1. Cd₃ZnS₃Te (space group P1, no. 1): HSE conventional cell volume 210.5 Å³, number of formula units Z 1
2. (H₃O)KSO₄ (space group P2₁/c, no. 14): r2SCANh cell volume V (Z = 4) 446.4 Å³, volume per atom 11.16 Å³
3. Mg₃Pd₂In (space group P4/mmm, no. 123): r²SCAN cell volume 107.4 Å³, number of formula units Z 1, volume per atom 17.89 Å³
4. NiAs-type PtSn: GGA-PBEsol cell volume V 80.10 Å³, number of formula units Z 2
5. KLaZrSnO6 (space group I-4): GGA-PBEsol cell volume V 269.2 Å³, number of atoms in the cell 20
6. Ag₂Mg₂SiO₅ (space group I4/mcm, no. 140): r²SCAN unit cell volume 468.0 Å³, number of atoms in the cell 40, volume per atom 11.70 Å³
7. MgS₂O₆ (space group R-3, no. 148): r²SCAN cell volume (hexagonal axes) 353.4 Å³, number of formula units Z 3, volume per atom 13.09 Å³
8. PdPtSn8 (space group C222): LAK unit cell volume (Z = 2) 522.3 Å³
9. CsKFeGeTe₄ (space group I222, no. 23): r2SCAN+rVV10 cell volume (16 atoms) 550.6 Å³, volume per atom 34.41 Å³
10. Ga3V2As3 (space group R32): GGA-PBEsol unit cell volume (hexagonal axes, 24 atoms) 384.8 Å³
11. AgIn₃Sb₂Te₂ (space group P-4m2, no. 115): r2SCAN+rVV10 volume of the conventional unit cell 273.1 Å³, number of atoms in the cell 8
12. platinum(IV) oxide (PtO₂) (space group I4/m, no. 87): HSE06+D3 unit cell volume (24 atoms) 310.3 Å³
13. AlGa7P7Sb (space group Cm): GFN1-xTB (tight binding) volume of the unit cell 734.5 Å³, number of formula units Z 2
14. KGe₆ (space group Cmcm, no. 63): PET-OMat-S (machine-learned potential) unit cell volume 687.9 Å³, number of atoms in the cell 28, volume per atom 24.57 Å³
15. LuScZrWRu₄ (space group R3m, no. 160): r²SCAN cell volume V (hexagonal axes, 24 atoms) 395.5 Å³, volume per atom 16.48 Å³
16. NbPt₂ (space group Fd-3m, no. 227): HSE12 volume of the unit cell 389.8 Å³, number of formula units Z 8
17. Ba₂ZrTiO₆ (space group P4/mmm, no. 123): GGA-PBE volume of the conventional unit cell 140.4 Å³, number of formula units Z 1, volume per atom 14.04 Å³
18. Na₂CdSnSe₄ (space group I-4, no. 82): GGA-PBEsol unit cell volume 480.2 Å³, number of atoms in the cell 16
19. Mo₄AlRuN₂ (space group P-6m2, no. 187): r²SCAN unit cell volume 100.9 Å³, number of formula units Z 1
20. MgCd₃Sn₂O₆ (space group P3m1, no. 156): SevenNet-l3i5 (machine-learned potential) unit cell volume (12 atoms) 205.7 Å³
21. KMgWNbO6 (space group F-43m): GGA-PBE conventional cell volume (Z = 4) 504.2 Å³, volume per atom 12.60 Å³
22. Cu₂Au₂Ag (space group C2/c, no. 15): EAM (force field) volume of the unit cell (Z = 4) 301.7 Å³, volume per atom 15.08 Å³
23. PbSi₄C₃Ge₂ (space group R3m, no. 160): r2SCAN+rVV10 cell volume V (hexagonal axes, 30 atoms) 454.2 Å³
24. FeNbF6 (space group Fm-3m): r²SCAN volume of the unit cell (Z = 4) 510.9 Å³, volume per atom 15.96 Å³